First-principles data

## IrPS in P2$_{1}$/c
r2SCAN results
electric field gradient V$_{zz}$ at P: 10.7 ×10²¹ V/m²
phosphorus electric field gradient (EFG) asymmetry parameter: 0.05
electric field gradient V$_{zz}$ at S: 7.55 ×10²¹ V/m²
sulfur electric field gradient (EFG) asymmetry parameter: 0.40
modulus of the sulfur nuclear quadrupole coupling e²Qq/h: 12.7 MHz
highest pure quadrupole resonance frequency of sulfur: 6.51 MHz